Calculated properties

| Compound | Space group | Theory | Result |
|---|---|---|---|
| FeMn₃F₈ | P-4, no. 81 | PBE+U | conventional cell volume (Z = 1) 145.7 Å³ |
| AgSb₃O₆ | P2/m, no. 10 | PBEsol | conventional cell volume (10 atoms) 149.0 Å³; volume per atom 14.90 Å³ |
| MgCr2Se4 | Fd-3m | PBEsol | conventional cell volume (56 atoms) 1193 Å³ |
| monoclinic yttrium oxytungstate | - | r2SCAN | conventional cell volume (36 atoms) 447.8 Å³ |
| Sr4TeSe3 | Pm-3m | PET-OMAD-S (machine-learned potential) | conventional cell volume 251.4 Å³; number of formula units Z 1; volume per atom 31.43 Å³ |
| MoAlO₄ | Cmmm, no. 65 | r2SCAN | conventional cell volume 118.7 Å³; number of atoms in the cell 12 |
| SnAgEr | F-43m, no. 216 | PBEsol | conventional cell volume 297.3 Å³; number of formula units Z 4 |
| Pb₂BeS₃ | Immm, no. 71 | PET-OMat-S (machine-learned potential) | conventional cell volume (12 atoms) 263.7 Å³; volume per atom 21.98 Å³ |
| Ti3Nb2VN6 | Amm2 | r2SCAN | conventional cell volume (24 atoms) 234.2 Å³; volume per atom 9.758 Å³ |
| AgAlS₂ (silver thioaluminate) | P3m1, no. 156 | PET-MAD-S 1.6 (machine-learned potential) | conventional cell volume (Z = 1) 73.56 Å³ |
| Bi₄Si₃O₁₂ (bismuth orthosilicate) | I-43d, no. 220 | r2SCAN | conventional cell volume 1096 Å³; number of atoms in the cell 76 |
| AlInN₂ | Cm, no. 8 | r2SCAN | conventional cell volume 308.2 Å³; number of formula units Z 6; volume per atom 12.84 Å³ |
| AlCo₄Mn₃ | Im-3m, no. 229 | r2SCAN | conventional cell volume (16 atoms) 182.1 Å³ |
| PbInPtCu | F-43m, no. 216 | PBE | conventional cell volume 323.1 Å³; number of formula units Z 4 |
| Hg5STe4 | Imm2 | PBEsol | conventional cell volume 651.9 Å³; number of formula units Z 2 |
| MgAg₂SiSe₄ | Pc, no. 7 | r2SCAN | conventional cell volume (16 atoms) 402.6 Å³; volume per atom 25.16 Å³ |
| ScPtPd2 | P4/mmm | r2SCAN-L | conventional cell volume (4 atoms) 64.10 Å³ |
| Al₂GaFe₃ | Pmmm, no. 47 | r2SCAN | conventional cell volume (6 atoms) 75.78 Å³ |
| Sc2Ti2N4H | Fd-3m | r2SCAN | conventional cell volume 682.6 Å³; number of atoms in the cell 72 |
| Cd2Zn2SeTe3 | Pmm2 | Stillinger-Weber (force field) | conventional cell volume 235.6 Å³; number of atoms in the cell 8; volume per atom 29.45 Å³ |
| Sr₄B₂O₆BrCl | P3m1, no. 156 | r2SCAN | conventional cell volume (14 atoms) 247.9 Å³; volume per atom 17.71 Å³ |
| GaBaGeH | P3m1, no. 156 | PBE+D3 | conventional cell volume 86.70 Å³; number of atoms in the cell 4; volume per atom 21.67 Å³ |
| GaZn₂Au | R3m, no. 160 | r2SCAN+SOC | conventional cell volume (hexagonal axes) 207.1 Å³; number of formula units Z 3 |
| AlIr₂Ti | I4/mmm, no. 139 | r2SCAN | conventional cell volume 113.9 Å³; number of atoms in the cell 8; volume per atom 14.24 Å³ |